DFT results

Calculations on Nb₄SiGe₃Se₄ (space group I4̄2m) with optPBE-vdW yield a unit cell volume of 476.6 Å³ and a number of atoms in the cell of 24.
Calculations on MnNbWO₆ (space group P4₂nm) with PBE yield a conventional cell volume (18 atoms) of 205.9 Å³.
With r²SCAN, we obtain for LiCa₃NiO₆ (space group R3̄c) a volume of the unit cell (hexagonal axes, Z = 6) of 735.2 Å³ and a volume per atom of 11.14 Å³.
Calculations on NbAl (space group Fd3̄m) with AM05 yield a conventional cell volume of 263.1 Å³ and a number of atoms in the cell of 16.
Calculations on Ca₄SbTe₂Cl (space group I4/mmm) with PET-MAD-S 1.6 (machine-learned potential) yield a cell volume (16 atoms) of 501.7 Å³.
Calculations on Sn₃W₄S₁₁ (space group P3) with r2SCAN+rVV10 yield a unit cell volume of 406.1 Å³ and a number of atoms in the cell of 18.
With LDA, we obtain for Pb3Ge7 (space group R3m) a volume of the conventional unit cell (hexagonal axes) of 774.8 Å³ and a number of formula units Z of 3.
Calculations on Cs₅V₃F₁₁ (space group C2/m) with r2SCAN+U yield a conventional cell volume of 757.3 Å³ and a number of atoms in the cell of 38.
With PET-OMat-S (machine-learned potential), we obtain for TaV3Pt4Al4 (space group P-43m) a cell volume of 209.6 Å³ and a number of atoms in the cell of 12.
Calculations on Rb₃OsSe₄ (space group I4/mmm) with r²SCAN (remark: doubtful) yield a unit-cell volume of 524.4 Å³, a number of atoms in the cell of 16 and a volume per atom of 32.78 Å³.
Calculations on cesium manganese iodide (space group P6₃/mmc) with PET-OMat-S (machine-learned potential) yield a unit cell volume of 428.3 Å³, a number of formula units Z of 2 and a volume per atom of 42.83 Å³.
Calculations on Fe2AgGe (space group P-3) with r²SCAN yield a unit cell volume (72 atoms) of 1014 Å³.
Calculations on RbAgMn2Br6 (space group C2/c) with r2SCAN+U+rVV10 yield a volume of the unit cell of 1318 Å³ and a number of formula units Z of 4.
Calculations on Rb₂Hg₃Se₄ (space group Ibam) with r2SCAN+rVV10 yield a volume of the conventional unit cell (Z = 4) of 1090 Å³ and a volume per atom of 30.27 Å³.
With r²SCAN, we obtain for Ti₃NbO₈ (space group P2/m) a unit cell volume (12 atoms) of 129.1 Å³ and a volume per atom of 10.76 Å³.
Calculations on BaEu4Li (space group P4/mmm) with SevenNet-l3i5 (machine-learned potential) yield a cell volume V (Z = 1) of 267.6 Å³.